When the Se 3d5/2 core level of BaYCuSe3 (Cmcm) is calculated with HSE06, the binding energy from the valence band top is 52.59 eV.
We ran HSE06 on the germanium 3d5/2 core state in ordered GeSe0.875S0.125 (P-1, triclinic) and found that its binding energy from the valence band top is 29.25 eV.
When the strontium 3d core state in Sr2CuO3 (Immm, orthorhombic) (reference: strontium, in space group 225) is calculated with r2SCAN, the binding energy from the valence band top is 131.83 eV, the binding energy shift is -2.37 eV, the initial state part of the shift is -3.73 eV and the screening part of the shift is 1.35 eV.
We ran HSE06 on the copper 2p3/2 core state in orthorhombic SrCuO2 and found that its binding energy from the valence band top is 929.87 eV.
When the tin 3d core state in Sr2Sn (Pnma, orthorhombic) (reference: white tin, in space group 141) is calculated with r2SCAN, the binding energy from the valence band top is 483.84 eV, the binding energy shift is -1.06 eV, the initial state part of the shift is -1.39 eV and the screening part of the shift is 0.33 eV.
When the magnesium 2p core state in wurtzite-derived Mg2SbN3 (Cmc2_1, orthorhombic) (reference: magnesium, in space group 194) is calculated with r2SCAN, the binding energy from the valence band top is 47.82 eV, the binding energy shift is -1.68 eV, the initial state part of the shift is -3.34 eV and the screening part of the shift is 1.66 eV.
We ran r2SCAN on the boron 1s core state in BaZr(BO3)2 (R-3, rhombohedral) (reference: ZrB2, in space group 191) and found that its binding energy from the valence band top is 189.01 eV, its binding energy shift is 1.11 eV, its initial state part of the shift is -1.71 eV and its screening part of the shift is 2.82 eV.
When the copper 2p3/2 core state in α-Cu2V2O7 is calculated with HSE06, the binding energy from the valence band top is 928.93 eV.
We ran HSE06 on the zirconium 3d5/2 core state in tetragonal ZrO2 and found that its binding energy from the valence band top is 177.94 eV.
We ran r2SCAN on the germanium 3d core state in Sr3GeO (Pnma, orthorhombic) (reference: germanium, in space group 227) and found that its binding energy from the valence band top is 27.94 eV, its binding energy shift is -1.42 eV, its initial state part of the shift is -1.47 eV and its screening part of the shift is 0.06 eV.
We ran HSE06 on the Zn 2p3/2 core level of ZnTa2O6 (P42/mnm) and found that its binding energy from the valence band top is 1016.21 eV.
We ran HSE06 on the titanium 2p3/2 core state in tetragonal perovskite BaTiO3 and found that its binding energy from the valence band top is 455.55 eV.